DFT results

compound & space group & system & expt. & method & remark & result \\
\hline
α-PbO2-type germanium(IV) oxide & - & O vacancy defect & - & HSE & further charges may be stable & charge-state transition level (+2/0) referenced to the VBM 2.86 eV; charge-state transition level (+2/0) under the CBM 1.11 eV \\
intermetallic BaCa$_2$Au$_2$ & I4/mmm, #139 & (100) slab, 9.6 Å thin film & - & r²SCAN & doubtful & N(E) within ~0.2 eV of E$_F$ 0.674 states/eV per atom \\
Pt$_3$Pb in contact with amorphous HfO$_2$ & - & - & - & r²SCAN & a learned potential made the glass; this method failed a lab check: effective work function on HfO₂ & Φ$_m$,eff 4.614 eV \\
LaZnAsSe & R$\bar{3}$m, #166 & - & - & r²SCAN+rVV10 & - & c$_v$ at 298 K 0.269 J/g·K \\
mercury nickel oxide Hg$_2$Ni$_3$O$_8$ & C2/m, #12 & temperature: 900, bands: hse06, carriers: electrons, doping: 19 & - & phonons at Γ and the response to a field (r²SCAN+U) & - & ε$_s$ (AMSET input) 15.8; effective polar optical phonon energy 33 meV \\
lithium metahafnate (Li$_2$HfO$_3$) & C2/c, #15 & Li vacancy defect, 4e Wyckoff site, (x, y, z) = (0, 0.92, 0.25) & - & r²SCAN with HSE06 band edges & further charges may be stable & photoluminescence linewidth at 300 K for recombination of a conduction-band electron with the defect in charge state 0 0.77 eV \\
Bi$_2$Te$_2$S/HfS$_2$ heterobilayer & - & - & - & r²SCAN+rVV10 & - & E$_b$ 13.8 meV Å⁻²; d$_{int}$ 3.50 Å; interface dipole -0.0958 eV \\
intermetallic Pt$_2$PdNi$_3$ & P2/m, #10 & - & - & GGA-PBEsol & - & ρ 14.60 g cm⁻³; nearest-neighbor distance averaged over all atoms 2.588 Å; lattice parameter along the a axis 4.457 Å; b-axis length 2.671 Å; length of lattice vector c 6.435 Å; lattice angle β of the conventional cell 93.16 degrees \\
AgSb2As & P4mm & - & - & r²SCAN & - & Fermi-level DOS projected onto Ag 4d orbitals (per eV per Ag atom) 0.080; Fermi-level DOS projected onto Sb 5s orbitals (per eV per Sb atom) 0.025; Fermi-level DOS projected onto Sb 5p orbitals (per eV per Sb atom) 0.50; Fermi-level DOS projected onto As 4s orbitals (per eV per As atom) 0.013; Fermi-level DOS projected onto As 4p orbitals (per eV per As atom) 0.17 \\
Ag$_2$MgGeTe$_4$ & I$\bar{4}$, #82 & - & - & r²SCAN+rVV10 & - & ρ 5.44 g cm⁻³; signed distance to the hull of all other phases (positive above) 26 meV atom⁻¹; cohesive energy 3.07 eV atom⁻¹ \\
Y2Ni2Rh5Zn & P4/mbm & - & - & r²SCAN & - & plasma frequency ω$_p$ 2.75 eV; RMS Fermi velocity 2.42 ×10⁵ m/s; λ × ρ$_0$ 17.3 ×10⁻¹⁶ Ω m²; minimum plasma frequency 2.38 eV; max. plasma freq. 3.36 eV; resistivity–mean free path product along the best axis 12.0 ×10⁻¹⁶ Ω m² \\
zirconium palladium phosphide ZrPd$_2$P$_2$ & P$\bar{3}$m1, #164 & - & - & r²SCAN & - & ρ 7.34 g cm⁻³; signed distance to the hull of all other phases (positive above) 25 meV atom⁻¹; cohesive energy 5.03 eV atom⁻¹; density of states at the Fermi level 0.65 per eV per atom \\
rubidium silver nickel bromide Rb$_3$Ag$_2$NiBr$_9$ & P$\bar{3}$m1, #164 & - & - & r²SCAN+U+rVV10 & - & average Bader charge of Rb 0.87 e; average Bader charge of Ag 0.66 e; average Bader charge of Ni 0.99 e; average Bader charge of Br -0.55 e \\
intermetallic Ir$_3$ZnGa$_2$ & P4/mmm, #123 & - & - & r²SCAN & - & interband part of Im ε(ω) at a photon energy of 0.5 eV 23; interband part of Im ε(ω) at a photon energy of 0.75 eV 15; interband part of Im ε(ω) at a photon energy of 1 eV 13; interband part of Im ε(ω) at a photon energy of 1.25 eV 13; interband part of Im ε(ω) at a photon energy of 1.5 eV 15; interband part of Im ε(ω) at a photon energy of 2 eV 15 \\
Sn3GeO8 & P-4m2 & -2% biaxial strain in the (110) plane & - & N12 & - & calculated energy band gap 1.33 eV \\
AgCu$_2$PSe$_4$ & I$\bar{4}$2m, #121 & - & - & r²SCAN with HSE06 band edges & only lower bounds & p-type Fermi-level pinning energy relative to the valence band maximum -0.74 eV; n-type Fermi-level limit below the conduction band edge 0.82 eV \\
Pb$_2$Mn(HF$_2$)F$_8$ & P$\bar{1}$, #2 & - & - & r²SCAN+U & - & hull distance 86 meV atom⁻¹; ρ 6.31 g cm⁻³; energy of formation including the spin-orbit interaction -2.254 eV atom⁻¹ \\
magnesium indium aluminum telluride MgInAlTe$_4$ & I$\bar{4}$, #82 & - & - & r²SCAN+rVV10 shifted to the HSE06 gap & - & ordinary refractive index at 589 nm 3.03; index of refraction for c-polarized light (589 nm) 2.97 \\
FeNi2 & Cmcm & - & - & r²SCAN & - & ħω_p (intraband, unscreened) 6.50 eV; lowest unscreened intraband plasma energy over electric-field directions 5.82 eV; lowest plasmon frequency 9.93 eV; −ε′/ε″ (633 nm) 0.34; solar absorptance α$_s$ (opaque) 31 %; light transmittance τ$_v$ of a 10 nm layer 18 % \\
intermetallic Ca$_3$MgZn$_3$ & P2$_1$/m, #11 & - & - & r²SCAN & - & density of states at the Fermi level 0.67 per eV per atom \\
intermetallic SrSnBi$_4$ & C2/m, #12 & - & - & r²SCAN+rVV10 & - & main component V$_{zz}$ of the EFG tensor at Sr 2.50 ×10²¹ V/m²; η of the EFG at Sr 0.87; magnitude of C$_Q$(Sr) 18.4 MHz; highest nuclear quadrupole resonance frequency of strontium 2.88 MHz; main component V$_{zz}$ of the EFG tensor at Sn -8.27 ×10²¹ V/m²; η of the EFG at Sn 0.04 \\
Ca2Pd3Ge & R-3m & (0001) surface, ending in half a plane of Ge over Ca & - & r²SCAN & - & specific surface energy 1.01 J/m^2 \\
intermetallic Sc$_2$Cu$_2$Zn$_3$ & C2/m, #12 & (001) slab, Zn-terminated, with Sc beneath & - & r²SCAN & - & outward displacement of the outermost Zn atoms relative to the slab centre -0.13 Å \\
intermetallic CrRh$_6$Zn$_5$ & Cmmm, #65 & - & - & r²SCAN + spin-orbit coupling & - & magnetic anisotropy constant K 0.25 MJ/m³; magnetocrystalline anisotropy (MCA) 0.25 meV per magnetic atom; magnetic polarization J (spin only) 0.17 T \\
tungsten sulfide selenide (WSeS) & P$\bar{3}$m1, #164 & - & - & HSE & - & ε$_∞$ 10.9; optical index n 3.30; optical anisotropy Δn 1.304; normal-incidence reflectance below the band gap 0.286; electronic polarisability 10.6 Å³ per formula unit \\
NH$_4$NaMnP$_2$O$_7$·3H$_2$O & Cc, #9 & - & - & r²SCAN+U & - & modulus of rigidity (G) 26.3 GPa; modulus of elasticity 66.6 GPa; lateral contraction ratio ν 0.27; ρ 2.43 g cm⁻³; K 46.8 GPa; elastic anisotropy (universal index) 0.14 \\
orthorhombic diantimony trisulfide & - & - & formation enthalpy = -141.8 kJ/mol (298 K) & r²SCAN+rVV10 & - & E$_f$ -0.32 eV atom⁻¹ \\
tetragonal CuBSe$_2$(110) deposited on rock-salt MgO(100) & - & - & - & r²SCAN+rVV10 with HSE06 band edges & - & barrier height for holes going from CuBSe$_2$ to MgO 0.947 eV; barrier height for electrons going from MgO to CuBSe$_2$ -3.40 eV \\
barium strontium iridium germanide BaSrIr$_4$Ge$_4$ & Cmmm, #65 & - & - & GGA-PBEsol & - & volume 19.4 Å3/atom \\
Ag$_2$(O$_2$)F$_3$ & P$\bar{1}$, #2 & - & - & r²SCAN & - & E$_f$ -0.84 eV atom⁻¹ \\
cadmium indium bromide CdInBr$_3$ & Pnma, #62 & - & - & r²SCAN+rVV10 & without LO-TO splitting & top zone-centre optical mode 171 1/cm \\
rhombohedral As(0001)/tetragonal Fe$_2$B(101) & - & - & - & r²SCAN+rVV10 & - & ideal work of separation 1.52 J/m^2; shortest nearest-neighbor distance across the interface 2.10 Å; contact potential across the interface 0.19 eV \\